MgFeP2O7 [P-1] / r2SCAN+U / rms displacement u_rms of Mg along [100] at T = 298 K: 0.079 Å / √⟨u_b²⟩ of Mg at 298 K: 0.094 Å / square root of the c-axis mean-square displacement (MSD) of Mg at 298 K: 0.091 Å / rms displacement u_rms of Fe along [100] at T = 298 K: 0.075 Å / √⟨u_b²⟩ of Fe at 298 K: 0.087 Å / square root of the c-axis mean-square displacement (MSD) of Fe at 298 K: 0.092 Å
orthorhombic strontium zinc oxide [Pnma, No. 62] / DFT (r2SCAN) / rms displacement u_rms of O along [100] at T = 298 K: 0.096 Å / √⟨u_b²⟩ of O at 298 K: 0.082 Å / square root of the c-axis mean-square displacement (MSD) of O at 298 K: 0.083 Å
trigonal BaAs2O6 [P-31m, No. 162] / DFT (r2SCAN) / square root of the c-axis mean-square displacement (MSD) of Ba at 298 K: 0.071 Å / Ba RMS displacement ⊥ c at 298 K: 0.095 Å / square root of the c-axis mean-square displacement (MSD) of As at 298 K: 0.071 Å / As RMS displacement ⊥ c at 298 K: 0.057 Å / square root of the c-axis mean-square displacement (MSD) of O at 298 K: 0.084 Å / O RMS displacement ⊥ c at 298 K: 0.078 Å
monoclinic SrVSi2O6 [C2/c, No. 15] / r2SCAN+U / rms displacement u_rms of Si along [100] at T = 298 K: 0.060 Å / √⟨u_b²⟩ of Si at 298 K: 0.066 Å / square root of the c-axis mean-square displacement (MSD) of Si at 298 K: 0.060 Å / rms displacement u_rms of O along [100] at T = 298 K: 0.082 Å / √⟨u_b²⟩ of O at 298 K: 0.082 Å / square root of the c-axis mean-square displacement (MSD) of O at 298 K: 0.079 Å
orthorhombic MgMn2V2O8 [Amm2, No. 38] / r2SCAN+U / rms displacement u_rms of V along [100] at T = 298 K: 0.087 Å / √⟨u_b²⟩ of V at 298 K: 0.071 Å / square root of the c-axis mean-square displacement (MSD) of V at 298 K: 0.072 Å / rms displacement u_rms of O along [100] at T = 298 K: 0.101 Å / √⟨u_b²⟩ of O at 298 K: 0.104 Å / square root of the c-axis mean-square displacement (MSD) of O at 298 K: 0.095 Å
Sc2VMoO6 [R3] / r2SCAN+U / square root of the c-axis mean-square displacement (MSD) of O at 298 K: 0.076 Å / O RMS displacement ⊥ c at 298 K: 0.071 Å